Within HISS, Cs1 H4 Pd1 Rb1 (space group I-4m2, tetragonal) is found to have a conventional cell volume of 325.7 Å³, a number of formula units Z of 2 and a volume per atom of 23.27 Å³. Al1 Cu1 (space group C2/m, monoclinic) was studied in EAM (force field) (remark: doubtful: it relaxed to a cell whose proportions differ from the given one's by over 8%), where its conventional cell volume equals 103.8 Å³ and its number of atoms in the cell equals 8. Within LDA, InAl3N4 (space group P3m1) is found to have a conventional cell volume of 91.00 Å³, a number of formula units Z of 1 and a volume per atom of 11.38 Å³. Within r²SCAN+D3(BJ), Cl7 Rb1 Sc2 (space group Cmmm, orthorhombic) is found to have a conventional cell volume (Z = 2) of 520.5 Å³ and a volume per atom of 26.02 Å³.